DFT results

CaZr(BO3)2 (R-3)
functional: r2SCAN meta-GGA
average on-site force constant of Ca: 113 N/m
average on-site force constant of Zr: 358 N/m
average on-site force constant of B: 612 N/m
average on-site force constant of O: 321 N/m

ThOTe (P4/nmm, No. 129)
functional: r²SCAN+rVV10
average on-site force constant of Th: 191 N/m
average on-site force constant of O: 118 N/m
average on-site force constant of Te: 106 N/m

UCo2P2 (P4/nmm)
functional: r2SCAN meta-GGA
average on-site force constant of U: 166 N/m
average on-site force constant of Co: 192 N/m
average on-site force constant of P: 190 N/m

CaAlSiO4(OH) (P212121)
functional: r2SCAN meta-GGA
average on-site force constant of Ca: 155 N/m
average on-site force constant of Al: 331 N/m
average on-site force constant of H: 191 N/m
average on-site force constant of Si: 704 N/m
average on-site force constant of O: 321 N/m

RbNbO(AsO4)Cl (P4/nmm)
functional: r2SCAN meta-GGA
average on-site force constant of Rb: 24 N/m
average on-site force constant of Nb: 561 N/m
average on-site force constant of As: 786 N/m
average on-site force constant of O: 278 N/m
average on-site force constant of Cl: 50 N/m

BaY₂O₄ (Fd-3m, No. 227)
functional: r2SCAN meta-GGA
average on-site force constant of Ba: 130 N/m
average on-site force constant of Y: 221 N/m
average on-site force constant of O: 138 N/m

TiCrAs (P-62m, No. 189)
functional: r2SCAN meta-GGA
average on-site force constant of Ti: 125 N/m
average on-site force constant of Cr: 162 N/m
average on-site force constant of As: 205 N/m

MnAl₂AsO₈ (Cmmm, No. 65)
functional: r²SCAN+U
average on-site force constant of Mn: 402 N/m
average on-site force constant of Al: 258 N/m
average on-site force constant of As: 423 N/m
average on-site force constant of O: 271 N/m